First-principles data

## Cs2NaLuF6 in Fm-3m
r2SCAN results
remark: without LO-TO splitting
ω_max(Γ): 479 1/cm

## tetragonal yttrium scandium silicide (YScSi) in I4/mmm
PBEsol results
volume per atom: 22.1 Å³/atom

## film of AlB2-type YSi2(10-11) on LaFeO3(100)
r2SCAN+rVV10 results
remark: this method failed a lab check: work of separation
W_sep: 1.57 J/m^2

## tetragonal scandium gallium silicide (Sc5GaSi2) in I4/mcm
r2SCAN results
resistivity × MFP, worst axis: 46.3 ×10⁻¹⁶ Ω m²
transport spin polarization: 8 %